{"formula": "cubic Ni2MnAl", "sg": "Fm-3m, #225", "xc": "r2SCAN", "unit-cell volume (16 atoms) [Å³]": 191.7, "volume per atom [Å³]": 11.98}
{"formula": "tetragonal GeBiO2I", "sg": "I4mm, #107", "xc": "MACE-MPA-0 (machine-learned potential)", "unit-cell volume [Å³]": 214.7, "number of atoms in the cell": 10}
{"formula": "Ga3Al4P3As4", "sg": "R3m", "xc": "r2SCAN", "unit-cell volume (hexagonal axes) [Å³]": 914.6, "number of formula units Z": 3}
{"formula": "hexagonal BaPtAs", "sg": "P63/mmc, #194", "xc": "PET-OMAD-S (machine-learned potential)", "unit-cell volume [Å³]": 152.7, "number of formula units Z": 2}